Computed values

LaSbSrTe (P4/mmm, tetragonal)
functional: r2SCAN+rVV10
magnetic moment per formula unit: 0.00 μB

Ba₃MgO₆Rh (R3̄c, rhombohedral)
functional: r2SCAN
magnetic moment per formula unit: 1.00 μB

EuGeF (R-3m)
functional: r2SCAN
remark: the magnetic order is undecided
magnetic moment per formula unit: 0.00 μB

BiAl2S4 (P4/nnc)
functional: r2SCANh
magnetic moment per formula unit: 0.00 μB

MnPd₅Sb (P4/mmm, tetragonal)
functional: r2SCAN
magnetic moment per formula unit: 4.58 μB

MnTi2(PO4)3 (R-3c)
functional: r2SCAN+U
magnetic moment per formula unit: 4.00 μB

As₂Cs₂Sn (Ibam, orthorhombic)
functional: PBE
magnetic moment per formula unit: 0.00 μB

Al₃GePd₄ (R3, rhombohedral)
functional: r2SCAN
magnetic moment per formula unit: 0.00 μB

AlV₁₄ (P4₂/mnm, tetragonal)
functional: r2SCAN
magnetic moment per formula unit: 0.00 μB

L10 NiMn (P4/mmm)
functional: r2SCAN+rVV10
remark: other calculations of this phase find no net moment
magnetic moment per formula unit: 4.77 μB

CaCl₆CoCs₂ (Fm3̄m, cubic)
functional: r2SCAN+U+rVV10
magnetic moment per formula unit: 0.00 μB

B₄CCsN₃ (P6₃/mmc, hexagonal)
functional: r2SCAN
magnetic moment per formula unit: 0.00 μB

Ba2FeO4 (I4/mmm)
functional: r2SCAN+U
magnetic moment per formula unit: 4.00 μB

O₃ScV (R3̄, rhombohedral)
functional: r2SCAN+U
remark: the magnetic order is undecided
magnetic moment per formula unit: 2.0 μB

BaPbF6 (R-3)
functional: r2SCAN+rVV10
magnetic moment per formula unit: 0.00 μB

Ag₂Li₂Pd (I4/mmm, tetragonal)
functional: rev-vdW-DF2
magnetic moment per formula unit: 0.00 μB

GaGeO₃ (R3̄, rhombohedral)
functional: r2SCAN
magnetic moment per formula unit: 0.00 μB

ThPt2Zn4 (P42/mnm)
functional: r2SCAN
magnetic moment per formula unit: 0.00 μB

CrMo₅P₄Zr (Amm2, orthorhombic)
functional: v2-sregTM
remark: another spin order may be lower
magnetic moment per formula unit: 1.94 μB

N₄PuSr₃ (Fmm2, orthorhombic)
functional: r2SCAN
magnetic moment per formula unit: 2.0 μB

lanthanum orthotantalate (P2/c, monoclinic)
functional: r2SCAN
magnetic moment per formula unit: 0.00 μB

CdCu₂Se₂SnTe₂ (C2, monoclinic)
functional: r2SCAN+rVV10
magnetic moment per formula unit: 0.00 μB

Cu₂Mn₂Pd₂Pt (C2/m, monoclinic)
functional: r2SCAN
magnetic moment per formula unit: 0.00 μB

Al₂LaLi (Fm3̄m, cubic)
functional: r2SCAN
magnetic moment per formula unit: 0.00 μB

Fe₂INaO₆ (R3, rhombohedral)
functional: HISS
magnetic moment per formula unit: 0.00 μB

full-Heusler Co₂MnSb
functional: r2SCAN+rVV10
magnetic moment per formula unit: 6.0 μB

Hf2S (C2/m)
functional: r2SCAN
magnetic moment per formula unit: 0.00 μB

Rb2K2OI2 (I4/mmm)
functional: r2SCAN+rVV10
magnetic moment per formula unit: 0.00 μB

DyRhBi (P-62m)
functional: r2SCAN+rVV10
remark: 4f moments left out
magnetic moment per formula unit: 0.00 μB

K2ReBr6 (P21/c)
functional: PBE
magnetic moment per formula unit: 0.00 μB

CaMnO₆Si₂ (R3̄, rhombohedral)
functional: LDA
remark: another spin order may be lower
magnetic moment per formula unit: 5.0 μB

NbOScSe₃ (P4₂/mmc, tetragonal)
functional: r2SCAN+rVV10
magnetic moment per formula unit: 0.00 μB